DFT results

ZrOSe (space group P4/nmm) was studied in PBEsol, where its volume equals 14.6 Å³/atom.
BiSe2 (space group C2/m) was studied in HSE06 with spin–orbit coupling, where its σ/τ (no doping, third principal direction, T = 300 K) equals 7.4e-05 ×10¹⁸ per Ω m s, its σ/τ (no doping, third principal direction, T = 600 K) equals 0.025 ×10¹⁸ per Ω m s and its σ/τ (no doping, third principal direction, T = 900 K) equals 0.25 ×10¹⁸ per Ω m s.
Within HSE06, Pb2H2O2ClBr (space group P3m1) is found to have a calculated band gap Eg of 4.00 eV.
HfTiVTe6 (space group P3m1) was studied in rev-vdW-DF2, where its net magnetization equals 0.13 μ_B/atom.
Within r2SCAN, Ba3Au2Al2 (space group Immm) is found to have a N(EF) of 0.64 per eV per atom.
Within r2SCAN, Cr2FeZnN (space group P4/mmm) is found to have an absorption cross section per unit volume of a small sphere in water from 400 to 700 nm of 14 μm²/μm³ and an absorption cross section per unit volume of a small sphere in water from 700 to 1350 nm of 3.6 μm²/μm³.
CaFe4O6 (space group Cmcm) was studied in r2SCAN, where its asymptotic Curie temperature equals -340 K.
Within HSE06, WAlS4 (space group Cmmm) (remark: without LO-TO splitting) is found to have a maximum zone-center phonon frequency (no LO-TO splitting) of 449 1/cm.
KAuCl4 (space group P2_1/c) was studied in r2SCAN with spin–orbit coupling (remark: The undoped crystal's own electrons and holes change the coefficient by 10 μV/K or more up to 10¹⁸ per cm³ at 900 K, and the second set's often at heavier doping and lower temperature too. Those values hang on the gap, and on giving electrons and holes the same relaxation time. r2SCAN usually makes a gap too narrow. HSE06 gives these bands a gap of 2.59 eV; The holes are so heavy that they may hop rather than move in bands, which the calculation assumes), where its undoped electrical conductivity over relaxation time at 900 K equals 0.00044 ×10¹⁸ per Ω m s.
Rb2CrI6 (space group Fm-3m) was studied in HSE06, where its maximum absolute local magnetic moment on Cr (atomic-sphere integration) equals 3.14 Bohr magnetons.
Within r2SCAN with spin–orbit coupling, K3NaAg2H6 (space group P-3m1) is found to have a spin splitting of the valence band of 0.00 meV, a VB spin-splitting coefficient α of 0.00 eV Å, a magnitude of the conduction-band spin splitting of 0.00 meV and a conduction-band spin-splitting constant α of 0.00 eV Å.
Within r2SCAN+rVV10, Cs2ScI5 (space group I4mm) is found to have an E_f of -1.59 eV per atom.
Ag4ZrO5 (space group C2/m) was studied in r2SCAN, where its maximum on-site magnetic moment equals 0.42 Bohr magnetons, its magnetisation μ0M equals 0.00 T, its absolute spin polarisation at the Fermi level equals 89 % and its magnetic energy difference ΔE = E_other − EFM (lowest-energy other order) equals -10 meV per magnetic atom.
Within rVV10, Se on the Te site (Se_{Te}) (site 3 of 3) in monoclinic TaTe2 (space group C2/m) (on 1 of 18 sublattice sites) is found to have a DOS within ~0.4 eV of EF of 0.429 states/eV per atom.
Within r2SCAN+U, CuMg2Nb2O8 (space group C2/c) is found to have a 3d-projected electron count per Cu site in the occupied bands of 9.1, a copper 3d band centre (filled states only, valence band top at zero) of -3.23 eV, a 4d-projected electron count per Nb site in the occupied bands of 2.5, a niobium 4d band centre (filled states only, valence band top at zero) of -3.73 eV, a 2p-projected electron count per O site in the occupied bands of 5.0 and an oxygen 2p band centre (filled states only, valence band top at zero) of -2.41 eV.
RuVO4 (space group P-42_1m) was studied in r2SCAN, where its net magnetization equals 0.00 μ_B/atom.